Calculated properties

[PBEsol] Mg2Zn3Cd3O8 (space group Pm): unit-cell volume = 214.1 Å³, number of atoms in the cell = 16
[LDA] wurtzite gallium(III) phosphide: unit-cell volume (Z = 2) = 80.23 Å³, volume per atom = 20.06 Å³
[HISS] B20 cobalt monosilicide: unit-cell volume (Z = 4) = 81.09 Å³
[PBEsol] yttria (space group P42/mcm, #132): unit-cell volume (Z = 2) = 156.1 Å³
[rigid-ion Morse (force field)] β-tridymite SiO2 (space group P63/mmc): unit-cell volume = 204.1 Å³, number of formula units Z = 4, volume per atom = 17.01 Å³
[r2SCAN+rVV10] YIn2S4 (space group R-3m): unit-cell volume (hexagonal axes) = 548.3 Å³, number of formula units Z = 3
[r2SCAN] orthorhombic dicobalt silicide: unit-cell volume (12 atoms) = 125.5 Å³
[r2SCAN] Hf2Zr2NbC3N2 (space group Imm2, #44): unit-cell volume = 241.5 Å³, number of formula units Z = 2
[HSE06] Sr2PtP (space group Amm2, #38): unit-cell volume (8 atoms) = 212.3 Å³, volume per atom = 26.54 Å³
[SCAN] Na2ScH5 (space group P4/mmm, #123): unit-cell volume = 126.0 Å³, number of atoms in the cell = 8
[r2SCAN] ZnMn2O3 (space group I-4m2): unit-cell volume = 149.5 Å³, number of atoms in the cell = 12, volume per atom = 12.46 Å³
[r2SCAN] EuCoO3 (space group Pnma, #62) (remark: doubtful): unit-cell volume = 216.9 Å³, number of atoms in the cell = 20, volume per atom = 10.84 Å³
[r2SCAN+rVV10] Ac6PtI10 (space group P-1, #2): unit-cell volume = 778.8 Å³, number of atoms in the cell = 17, volume per atom = 45.81 Å³
[r2SCAN] Ag3HfF7 (space group Cm, #8): unit-cell volume = 317.7 Å³, number of formula units Z = 2, volume per atom = 14.44 Å³
[r2SCAN] Y2SiSe (space group P4/mmm, #123): unit-cell volume = 97.98 Å³, number of atoms in the cell = 4
[PBEsol] V2Al (space group Cmcm, #63): unit-cell volume (Z = 4) = 163.3 Å³
[HISS+SOC] YRh3Ga2 (space group P6/mmm, #191): unit-cell volume (Z = 1) = 99.98 Å³
[rev-vdW-DF2] TeSe2 (space group P-3m1, #164): unit-cell volume (Z = 1) = 80.68 Å³
[r2SCAN+rVV10] In2GeS5 (space group C2/m, #12): unit-cell volume (32 atoms) = 725.1 Å³
[r2SCAN+rVV10] Rb3MnCl5 (space group I4/mcm, #140): unit-cell volume (Z = 4) = 1072 Å³
[r2SCAN+rVV10] Y2Pt3AuAl2 (space group P3m1, #156): unit-cell volume (Z = 1) = 150.3 Å³
[MS0] La2AlPb (space group Amm2, #38): unit-cell volume (Z = 2) = 250.7 Å³
[MACE-MPA-0 (machine-learned potential)] Ti3VC2N2 (space group Cm, #8): unit-cell volume = 152.8 Å³, number of atoms in the cell = 16
[PBE] GaY3N4 (space group P-43m, #215): unit-cell volume (Z = 1) = 134.1 Å³